DFT results

rhombohedral Li2O6TcW (R3)
functional: r2SCAN
calculated direct band gap: 1.32 eV

monoclinic Ca2CrNbO6 (P21/c)
functional: r²SCAN+U
calculated direct band gap: 1.12 eV

Ba2TaO3N (Cmcm)
functional: r2SCAN
calculated direct band gap: 1.39 eV

monoclinic O12Sc5Y3 (Pm)
functional: r2SCAN
calculated direct band gap: 4.96 eV

orthorhombic N4Si3 (Cmc21)
functional: HSE06
calculated direct band gap: 2.39 eV
lab value: N4Si3 (c (cubic), Fd-3m): band gap = 4.8 eV

Tl2InBSe6 (P1)
functional: HSE06
calculated direct band gap: 2.13 eV

orthorhombic La3O7Sb (Cmcm)
functional: r2SCAN
calculated direct band gap: 3.97 eV

ErMgF5 (Immm)
functional: HSE06
remark: 4f levels left out
calculated direct band gap: 9.86 eV

monoclinic Na2O6SbTa (P21/m)
functional: HSE06
calculated direct band gap: 4.40 eV

trigonal HO3Rb3Sn2 (P-3m1)
functional: HSE06
calculated direct band gap: 2.54 eV

rhombohedral InO2Tl (R-3m)
functional: HSE06
calculated direct band gap: 2.08 eV

trigonal BaGe2HfLi2O8 (P-3)
functional: HSE06
calculated direct band gap: 5.65 eV
density ρ: 5.77 g/cm^3
energy relative to the most stable decomposition products: 17 meV atom⁻¹

Cs2YbZnF6 (Fm-3m)
functional: HSE06
calculated direct band gap: 2.20 eV

monoclinic Cl3In (C2/m)
functional: HSE06
calculated direct band gap: 4.81 eV

orthorhombic FeLiO4V (Cmcm)
functional: r²SCAN+U
calculated direct band gap: 2.00 eV

monoclinic NO4P (P21/c)
functional: HSE06
calculated direct band gap: 3.90 eV